TlAgMgF6 in P42nm, no. 102 by r2SCAN meta-GGA -> formation energy relative to the convex hull 47 meV/atom, E_coh 3.72 eV atom⁻¹, ρ_calc 5.75 g/cm³, DFT+SOC formation energy -2.379 eV atom⁻¹
Ag2GeTe2S in Cmc21, no. 36 by HSE06 + SOC -> a-axis electrical conductivity per relaxation time σ/τ of the undoped material at 600 K 0.0084 ×10¹⁸ per Ω m s, a-axis electrical conductivity per relaxation time σ/τ of the undoped material at 900 K 0.10 ×10¹⁸ per Ω m s, intrinsic σ/τ along b at 600 K 0.0082 ×10¹⁸ per Ω m s, intrinsic σ/τ along b at 900 K 0.097 ×10¹⁸ per Ω m s, σc/τ (undoped, 600 K) 0.017 ×10¹⁸ per Ω m s, σc/τ (undoped, 900 K) 0.18 ×10¹⁸ per Ω m s
La15Ni8O32 in Cm, no. 8 by r2SCAN+U -> average Bader volume per La atom 18.0 Å^3, average Bader volume per Ni atom 7.8 Å^3, average Bader volume per O atom 12.8 Å^3
LaZnTl in P63/mmc, no. 194 by r2SCAN meta-GGA -> DOS at the Fermi level (SOC included) 0.33 per eV per atom
ScCoAs in Pnma by r2SCAN meta-GGA -> net magnetization 0.32 μB/atom
NaAgAs2O6 in C2/c by r2SCAN meta-GGA -> average volume per atom 13.7 Å^3/atom
MgLa3N in Pm-3m, no. 221 by TM -> formation energy -0.66 eV atom⁻¹
TiV2Cr in Fm-3m, no. 225 by RPA@r2SCAN -> formation energy 0.05 eV atom⁻¹
C10H8CdN2O4S in P-421m, no. 113, negative charge carriers (e⁻) by HSE06 + SOC (remark: The electrons are so heavy that they may hop rather than move in bands, which the calculation assumes) -> maximum PF/τ at 300 K 5.2 ×10¹⁰ W/(m K² s), maximum PF/τ at 600 K 3.8 ×10¹⁰ W/(m K² s), maximum PF/τ at 900 K 2.7 ×10¹⁰ W/(m K² s)
WO3 in Im-3, no. 204 by r2SCAN meta-GGA -> shear modulus μ 89.5 GPa, modulus of elasticity 162 GPa, Poisson's ratio -0.10, ρ_calc 7.37 g/cm³, hydrostatic bulk modulus 45.2 GPa, universal elastic anisotropy (AU) 0.23 [measured: WO3 (P21/c): density 7.1369 g/cm³ (specific gravity), bulk modulus 27 GPa]
CuAlBr3Cl in P1 by r2SCAN+rVV10 -> absolute value of the nuclear quadrupole coupling constant of aluminum 0.987 MHz, highest NQR transition frequency for Al 0.277 MHz, main component Vzz of the EFG tensor at Cl 11.5 ×10²¹ V/m², Cl quadrupolar asymmetry parameter ηQ 0.77, absolute value of the nuclear quadrupole coupling constant of chlorine 22.8 MHz, highest NQR transition frequency for Cl 12.4 MHz
AsTe in P-3m1, no. 164 by r2SCAN+rVV10 -> R(450 nm) 81 %, R(550 nm) 79 %, R(633 nm) 76 %, R(650 nm) 76 %